β-Si3N4, interstitial H atom paired with a B-for-Si substitution (H(i)–B(Si)) | HSE (remark: shallow levels aren't counted) | upper limit of the stable charge-state range: 0 e | lowest stable q: -2 e
zincblende SiGe, silicon–germanium divacancy (V(Si)–V(Ge)), an ordered alloy | HSE (remark: v_Ge–v_Si can rearrange into a lower defect; shallow levels aren't counted) | upper limit of the stable charge-state range: 1 e | lowest stable q: -3 e
GaN, N vacancy paired with an In-for-Ga substitution (V(N)–In(Ga)) | HSE (remark: shallow levels aren't counted) | upper limit of the stable charge-state range: 3 e | lowest stable q: 0 e
zinc-blende GaAs (F-43m), S on As's site next to interstitial H | HSE (remark: shallow levels aren't counted) | upper limit of the stable charge-state range: 2 e | lowest stable q: 0 e
m-HfO2, interstitial Li atom paired with a N-for-O substitution (Li(i)–N(O)) | HSE (remark: N_O–Li_i(+6) may not be converged; shallow levels aren't counted) | upper limit of the stable charge-state range: 6 e
hexagonal BN, N vacancy paired with a C-for-B substitution (V(N)–C(B)) | HSE (remark: C_B–v_N can rearrange into a lower defect; shallow levels aren't counted) | upper limit of the stable charge-state range: 2 e | lowest stable q: -2 e